According to GGA-PBEsol, CsCl-type thallium iodide has a unit cell volume (Z = 1) of 70.44 Å³.
According to GGA-PBEsol, neodymium ditelluride [No. 129] has a volume of the conventional unit cell (6 atoms) of 177.7 Å³ and a volume per atom of 29.62 Å³.
At the DFT-LDA level, WN [P63/mmc] shows a volume of the unit cell (Z = 2) of 39.27 Å³.
At the SevenNet-l3i5 (machine-learned potential) level, TiHf3O8 [No. 71] shows a cell volume V (24 atoms) of 293.1 Å³.
At the r2SCAN+SOC level, Al2In2AsSb3 [No. 115] shows a unit cell volume (8 atoms) of 244.4 Å³.
According to r2SCAN+rVV10, AuCs2SbBr6 [No. 225] has a unit cell volume of 1372 Å³ and a number of atoms in the cell of 40.
According to GGA-PBE, Fe6LiGe4 [No. 166] has a volume of the unit cell (hexagonal axes) of 428.0 Å³ and a number of formula units Z of 3.
According to r²SCAN, PuCaNaF6 [No. 143] has a unit-cell volume (9 atoms) of 116.6 Å³.
At the EAM (force field) level, AgPd3 [No. 65] shows a cell volume of 121.3 Å³, a number of formula units Z of 2 and a volume per atom of 15.17 Å³.
At the r²SCAN level, Cd3CaO4 [No. 65] shows a unit cell volume of 210.7 Å³ and a number of atoms in the cell of 16.
At the r2SCAN+D3(BJ) level, C16H22Se8 [No. 2] shows a volume of the unit cell of 592.6 Å³ and a number of atoms in the cell of 46.
At the PBE+D3(BJ) level, β-lithium antimonide shows a cell volume of 259.0 Å³ and a number of atoms in the cell of 16.